Compound & Space group & System & Method & Remark & Result \\
\hline
monoclinic BiGeTe$_{3}$ & C2/m, no. 12 & CB electrons & r²SCAN + SOC & The undoped crystal's own electrons and holes change the coefficient by 10 μV/K or more up to 10²⁰ per cm³ at 300 K, up to 10²⁰ at 600 K and up to 10²⁰ at 900 K, and the second set's often at heavier doping and lower temperature too. Those values hang on the overlap, and on giving electrons and holes the same relaxation time. r2SCAN can close a real gap. HSE06 gives these bands no gap & thermoelectric power (TEP) at 900 K with doping of 1e+21 per cubic centimetre -55 uV/K \\
tetragonal ordered Hg$_{0.5}$Zn$_{0.5}$Te & P$\bar{4}$m2, no. 115 & - & r²SCAN+rVV10 and r²SCAN & - & second-order elastic constant C$_{11}$ 76.3 GPa; second-order elastic constant C$_{12}$ 26.1 GPa; second-order elastic constant C$_{13}$ 40.6 GPa; second-order elastic constant C$_{33}$ 63.0 GPa; second-order elastic constant C$_{44}$ 24.4 GPa; second-order elastic constant C$_{66}$ 11.0 GPa \\
NpWO6 & R-3 & - & r²SCAN+U & - & minimum optical vibrational frequency 110 cm^-1 \\
monoclinic Sr$_{6}$FeIr$_{2}$O$_{12}$ & C2/m, no. 12 & evaluated at temperature T = 300 K & r²SCAN+U & metallic, and in good metals electrons carry most of the heat; the lattice part leaves out scattering by electrons, so may be too high & single-grain lattice thermal conductivity κ$_{l}$ (a axis, 100 nm grain) 1.9 W m-1 K-1; lattice thermal conductivity along the b axis within a single 100 nm grain 2.6 W m-1 K-1; κ$_{L}$ along c in a single 100 nm grain 2.0 W m-1 K-1 \\
orthorhombic TlNiPtO$_{4}$ & Imma, no. 74 & - & r²SCAN+U & - & magnitude of the spin contribution to the nickel magnetic moment in the presence of SOC 1.68 μ_B; total spin moment M$_{spin}$ with spin–orbit coupling (SOC) 1.36 μB per formula unit \\
monoclinic C$_{2}$H$_{9}$BKN & P2$_{1}$/c, no. 14 & Si$_{N}$ & r²SCAN+rVV10 with HSE06 band edges & - & zero-phonon line (ZPL) for hole capture at q = -1 3.64 eV \\
tetragonal CrMnAs & P4/nmm, no. 129 & - & r2SCAN meta-GGA & - & rms displacement of Cr along c at 298 K 0.082 Å; Cr RMS displacement ⊥ c at 298 K 0.093 Å; rms displacement of Mn along c at 298 K 0.085 Å; Mn RMS displacement ⊥ c at 298 K 0.112 Å; rms displacement of As along c at 298 K 0.078 Å; As RMS displacement ⊥ c at 298 K 0.091 Å \\
monoclinic Mg$_{2}$CdZnTe$_{4}$ & Cm, no. 8 & under uniaxial strain of -1.5% in the [001] direction, other dimensions fixed & HSE06 hybrid DFT & - & calculated direct band gap 2.332 eV; reciprocal of the direction-averaged inverse hole effective mass 0.388 m₀ \\
orthorhombic Y$_{2}$Pd$_{4}$Al$_{3}$ & Cmce, no. 64 & - & r2SCAN meta-GGA & - & (ρλ)_max (worst transport axis) 20.4 ×10⁻¹⁶ Ω m² \\
tetragonal Rb$_{2}$OsF$_{6}$ & I4/mmm, no. 139 & - & r2SCAN meta-GGA & - & calculated electronic band gap 0.77 eV \\
monoclinic Sr$_{3}$CrTi$_{2}$O$_{9}$ & C2/m, no. 12 & - & r²SCAN+U & - & average volume per atom 11.7 Å^3/atom \\
trigonal KCaScBr$_{6}$ & P$\bar{3}$1c, no. 163 & - & r²SCAN+rVV10 & - & average volume per atom 33.7 Å^3/atom \\
(001) tetragonal TaTi$_{2}$O$_{6}$ surface & P4$_{2}$/mnm, no. 136 & 8.9 Å thick film & PBEsol+SOC & - & surface electron affinity χ 3.53 eV \\
trigonal Mo$_{7}$Se$_{20}$ & P3, no. 143 & - & r²SCAN+rVV10 & - & total magnetic moment per atom 0.00 Bohr magnetons per atom \\
trigonal BaBi$_{2}$O$_{6}$ & P$\bar{3}$1m, no. 162 & V$_{Bi}$ & r²SCAN with HSE06 band edges & - & zero-phonon line (ZPL) for hole capture at q = +1 1.60 eV; d$_{FC}$ (hole capture, initial charge state +1) 1.07 eV \\
monoclinic Nb$_{2}$P$_{4}$O$_{15}$ & P2$_{1}$, no. 4 & F$_{O}$, Wyckoff position 2a at (0.16, 0.21, 0.32), chemical potentials most favourable to the defect & r²SCAN with HSE06 band edges & further charges may be stable & formation energy at the VBM for charge state +1 -3.65 eV \\
NaV(SO4)2 & C2/m & - & r²SCAN+U & - & V$_{zz}$(Na) -0.97 ×10²¹ V/m²; Na-site field-gradient asymmetry parameter 0.63; magnitude of the Na quadrupole coupling constant 2.43 MHz; highest ν$_{NQR}$(Na) 1.29 MHz; V$_{zz}$(V) 7.40 ×10²¹ V/m²; V-site field-gradient asymmetry parameter 0.91 \\
Li2PmYS4 & P2/m & - & r2SCAN meta-GGA & - & splitting of the top two valence bands 0.11 eV \\
InCu₄Tb & No. 216 & - & r2SCAN meta-GGA & - & real part of the dielectric constant at a wavelength of 633 nm -19; imaginary part of the dielectric function at 633 nm 39 \\
monoclinic RaLaCo$_{2}$O$_{5}$ & C2/m, no. 12 & - & r²SCAN+U & - & electron effective mass 1.80 m₀ \\
tetragonal Fe$_{3}$CuAl$_{4}$ & P4/mmm, no. 123 & - & r2SCAN meta-GGA & - & Fe 3d orbital occupancy per atom 7.0; centre of gravity of the occupied Fe 3d states with respect to the Fermi energy -2.32 eV; Cu 3d orbital occupancy per atom 9.7; centre of gravity of the occupied Cu 3d states with respect to the Fermi energy -4.22 eV; Al 3p orbital occupancy per atom 2.4; centre of gravity of the occupied Al 3p states with respect to the Fermi energy -4.33 eV \\
orthorhombic NbMo$_{2}$Ge$_{6}$ & C222, no. 21 & - & r2SCAN meta-GGA & - & second-order elastic constant C$_{11}$ 303 GPa; second-order elastic constant C$_{12}$ 66.3 GPa; second-order elastic constant C$_{13}$ 100 GPa; second-order elastic constant C$_{22}$ 314 GPa; second-order elastic constant C$_{23}$ 95.9 GPa; second-order elastic constant C$_{33}$ 387 GPa \\
orthorhombic Hf$_{2}$ZrCu$_{4}$Si$_{4}$ & Immm, no. 71 & - & r2SCAN meta-GGA & - & plasma frequency 3.52 eV; rms band velocity at the Fermi level 4.24 ×10⁵ m/s; ρ·λ 18.6 ×10⁻¹⁶ Ω m²; minimum plasma frequency 3.21 eV; maximum plasma frequency 3.98 eV; ρ × λ (best axis) 14.8 ×10⁻¹⁶ Ω m² \\
tetragonal V$_{3}$S$_{2}$ & I4/mmm, no. 139 & under an applied pressure of 3 GPa & r²SCAN+D3(BJ) & - & lowest Γ-point phonon frequency excluding acoustic modes (imaginary reported as negative) 97.59 cm^-1 \\
Pd7AgGe2 & I4/mmm & - & r2SCAN meta-GGA & - & nearest-neighbour Pd–Ge distance 2.46 Å; nearest-neighbour Pd–Ag distance 2.84 Å; Pd–Pd nearest-neighbor distance 2.84 Å \\
SmPd2Ga & Pnma & - & r2SCAN meta-GGA & 4f levels left out & calculated electronic band gap 0.00 eV \\
orthorhombic NaTlCaBr$_{4}$ & Imma, no. 74 & - & r²SCAN+rVV10 & - & calculated smallest direct band-gap energy E$_{g}$,dir 4.34 eV; calculated band-gap energy (incl. SOC) 3.84 eV \\
melt-quenched amorphous B$_{2}$O$_{3}$-Al$_{2}$O$_{3}$-BaO (molar ratio 35.3:32.8:31.9) & - & - & r²SCAN+rVV10 & a learned potential made the glass & average Al Born effective charge Z* 2.64 e; average B Born effective charge Z* 2.07 e; average Ba Born effective charge Z* 2.61 e; average O Born effective charge Z* -1.70 e \\
rhombohedral IGZO(11$\bar{2}$0) covered by orthorhombic platinum monogermanide (101) & - & - & r²SCAN+rVV10 & - & minimum interfacial distance 1.83 Å; interface dipole barrier 0.28 eV \\
triclinic C$_{20}$H$_{11}$ClN$_{2}$O$_{3}$ & P$\bar{1}$, no. 2 & - & r²SCAN+rVV10 & - & C 2p orbital occupancy per atom 2.6; centre of gravity of the occupied C 2p states with respect to the top of the valence band -5.26 eV; H 1s orbital occupancy per atom 0.6; centre of gravity of the occupied H 1s states with respect to the top of the valence band -6.18 eV; O 2p orbital occupancy per atom 4.3; centre of gravity of the occupied O 2p states with respect to the top of the valence band -4.54 eV \\
hexagonal YbAgBi & P6$_{3}$mc, no. 186 & - & r²SCAN+rVV10 & metallic, and in good metals electrons carry most of the heat & bulk modulus divided by modulus of rigidity 2.36; longitudinal sound velocity v$_{L}$ 2.89 km/s; transverse wave speed c$_{T}$ 1.50 km/s; mean acoustic wave velocity 1.68 km/s; θ$_{Debye}$ 170 K; κ$_{min}$ 0.38 W m-1 K-1 \\
orthorhombic SrMgZn$_{2}$H$_{4}$F$_{4}$ & Cmmm, no. 65 & - & r2SCAN meta-GGA & doubtful: the cell and its end members may not have kept one structure & alloy formation enthalpy from the Cmmm parent compounds SrMgZn$_{2}$F$_{8}$ and SrMgZn$_{2}$H$_{8}$ -19.65 meV/atom \\